Crystal & Symmetry & Theory & Result \\
\hline
Sr2ZnTeO6 & C2/m & PET-MAD-S 1.6+D3(BJ) (machine-learned potential) & conventional cell volume 249.9 Å³; number of atoms in the cell 20 \\
PtSi$_2$ & Pnnm & HSE06 hybrid DFT & unit-cell volume (Z = 2) 94.54 Å³ \\
Co$_3$Lu$_2$Si$_5$ & Ibam & revPBE & cell volume (40 atoms) 585.8 Å³; volume per atom 14.65 Å³ \\
Sr2PdLiAs2 & Amm2 & DFT (PBEsol) & cell volume V 277.0 Å³; number of formula units Z 2 \\
BaFeTe3 & P21/c & r2SCAN meta-GGA & volume of the conventional unit cell (Z = 8) 1312 Å³ \\
Nb2VAu9 & P-3m1 & PET-OMat-S (machine-learned potential) & volume of the conventional unit cell (Z = 1) 216.1 Å³ \\
PtTe$_4$Ti & P2/m & rev-vdW-DF2 & unit-cell volume (6 atoms) 159.8 Å³ \\
half-Heusler HfRhAs & F-43m & SOGGA11 & volume of the unit cell 224.6 Å³; number of atoms in the cell 12; volume per atom 18.72 Å³ \\
rutile HfO2 & P42/mnm & DFT (PBE) & unit cell volume 76.31 Å³; number of formula units Z 2 \\
Cu2InMnSe4 & I-42m & PET-OMat-S (machine-learned potential) & cell volume 380.4 Å³; number of atoms in the cell 16 \\
CsHoZnTe3 & Cmcm & vdW-DF2 & unit cell volume (24 atoms) 946.1 Å³ \\
B$_4$Mo$_3$ & Immm & DFT (PBEsol) & unit cell volume 132.9 Å³; number of formula units Z 2 \\
Co$_2$I$_2$OSe & P4mm & SevenNet-0 (machine-learned potential) & unit cell volume (Z = 1) 142.5 Å³ \\
Mo$_3$Ta$_5$ & P4/mmm & r2SCAN+SOC & conventional cell volume (8 atoms) 135.7 Å³; volume per atom 16.96 Å³ \\
Be$_2$Sb$_4$SiSn & I$\bar{4}$ & DFT (PBEsol) & volume of the conventional unit cell 415.0 Å³; number of formula units Z 2 \\
antiperovskite BPbSc$_3$ & - & SevenNet-0 (machine-learned potential) & conventional cell volume 102.9 Å³; number of formula units Z 1 \\
Be$_2$Se$_3$Zn & Cc & PET-OMat-S (machine-learned potential) & unit cell volume 462.2 Å³; number of formula units Z 4; volume per atom 19.26 Å³ \\
Bi2Se2BrCl & Pm & HSE06+D3(BJ) & unit-cell volume (6 atoms) 176.2 Å³ \\
Ti2MoCo & P4/mmm & MACE-MPA-0 (machine-learned potential) & volume of the conventional unit cell 57.89 Å³; number of atoms in the cell 4 \\
CGe$_3$Si$_2$ & Cm & r2SCAN meta-GGA & unit-cell volume (Z = 2) 210.8 Å³ \\
TlPbLuF6 & F-43m & r2SCAN meta-GGA & unit cell volume 756.4 Å³; number of atoms in the cell 36 \\
Al$_4$C$_6$Zr$_3$ & R$\bar{3}$m & r2SCAN meta-GGA & cell volume V (hexagonal axes, Z = 3) 475.0 Å³ \\
O$_6$TcTi$_2$ & P2/m & r2SCAN meta-GGA & unit-cell volume 382.7 Å³; number of formula units Z 4; volume per atom 10.63 Å³ \\
PPd$_5$Tl & P4/mmm & r2SCAN meta-GGA & unit cell volume 111.0 Å³; number of formula units Z 1 \\